In3SbS3 (space group Cm, monoclinic) by r²SCAN → volume of the conventional unit cell (Z = 2) 436.0 Å³, volume per atom 31.14 Å³
NbW3Mo2 (space group Imma) by r²SCAN → conventional cell volume (24 atoms) 386.6 Å³
Li2PbSiTe4 (space group I-42m, tetragonal) by r2SCAN+rVV10 → conventional cell volume (16 atoms) 463.0 Å³, volume per atom 28.94 Å³
BaSr (space group Pm-3m) by r²SCAN → conventional cell volume 121.8 Å³, number of formula units Z 1
LaAu2In2 (space group I4/mmm, tetragonal) by r²SCAN → unit cell volume (Z = 2) 240.2 Å³, volume per atom 24.02 Å³
Fe2P-type Pt2Ge (space group P-62m) by B3LYP → unit-cell volume (Z = 3) 146.8 Å³, volume per atom 16.31 Å³
PbSn2Cd2Te5 (space group I4mm, tetragonal) by r²SCAN → volume of the unit cell (Z = 2) 623.2 Å³
ScInN2 (space group C2/m, monoclinic) by SevenNet-0 (machine-learned potential) → unit cell volume 196.2 Å³, number of formula units Z 4, volume per atom 12.26 Å³
PbCd2ZnSe4 (space group Pm) by r²SCAN → unit cell volume (Z = 1) 227.9 Å³, volume per atom 28.49 Å³
HfTi2S6 (space group P-31m, trigonal) by r2SCAN+D3(BJ) → unit cell volume (9 atoms) 181.6 Å³
PtAg8 (space group I4/mmm, tetragonal) by r²SCAN → cell volume V 305.4 Å³, number of atoms in the cell 18
NaP3O8 (space group C2/m, monoclinic) by AM05 → unit-cell volume 282.2 Å³, number of formula units Z 2
GdCu3S3 (space group R-3, rhombohedral) by PBE+U → volume of the conventional unit cell (hexagonal axes, 42 atoms) 760.2 Å³
Zn2SiO4 (space group I-42m, tetragonal) by AM05+U → unit cell volume 162.0 Å³, number of atoms in the cell 14
MgBeSn2As4 (space group I-4) by MACE-MPA-0 (machine-learned potential) → cell volume 407.0 Å³, number of formula units Z 2
Na2ZnSnTe4 (space group I-4) by GGA-PBEsol → cell volume (16 atoms) 557.3 Å³
MnTiNbAu (space group Cmm2, orthorhombic) by PET-OMat-S (machine-learned potential) → unit cell volume (Z = 2) 131.2 Å³
CaCu3Ru4O12 (space group Im-3) by SevenNet-l3i5 (machine-learned potential) → volume of the conventional unit cell (Z = 2) 419.4 Å³
Ba3LaIrO6 (space group R-3c) by r²SCAN → conventional cell volume (hexagonal axes) 1111 Å³, number of formula units Z 6, volume per atom 16.84 Å³
NbN (space group P-62m, hexagonal) by GGA-PBE → volume of the conventional unit cell (Z = 3) 68.83 Å³, volume per atom 11.47 Å³
Cu3SiS4 (space group I-42m, tetragonal) by r²SCAN → volume of the conventional unit cell 279.4 Å³, number of atoms in the cell 16
TiVB3 (space group Cmcm) by r²SCAN → cell volume (20 atoms) 173.8 Å³
Cs2AgBiCl6 double perovskite (space group Fm-3m, cubic) by GGA-PBE → conventional cell volume 1310 Å³, number of atoms in the cell 40, volume per atom 32.75 Å³
La2Sb2Te3 (space group R-3m, rhombohedral) by r2SCAN+rVV10 (remark: doubtful) → conventional cell volume (hexagonal axes) 687.4 Å³, number of atoms in the cell 21
AuAlSiSe4 (space group I-4) by HSE → conventional cell volume (14 atoms) 340.3 Å³
Ta2NbW3C3 (space group P3m1, trigonal) by LDA → cell volume (9 atoms) 114.2 Å³, volume per atom 12.68 Å³
perovskite BiInO3 (space group Pna21, orthorhombic) by HSE → volume of the conventional unit cell (Z = 4) 283.6 Å³
Na3PSe3S (space group R3c, rhombohedral) by r²SCAN → volume of the conventional unit cell (hexagonal axes, 48 atoms) 1142 Å³
C8H7N3O3 (space group Cc, monoclinic) by r2SCAN+rVV10 → volume of the unit cell 812.3 Å³, number of atoms in the cell 84
MgHgZn2S4 (space group R3m, rhombohedral) by r2SCAN+rVV10 → unit cell volume (hexagonal axes) 517.9 Å³, number of formula units Z 3
TaReS2Se2 (space group P-6m2, hexagonal) by PBE+D3(BJ) → unit-cell volume 115.9 Å³, number of formula units Z 1, volume per atom 19.31 Å³
TaTe2 (space group P63/mmc, hexagonal) by rev-vdW-DF2 → cell volume 319.3 Å³, number of formula units Z 4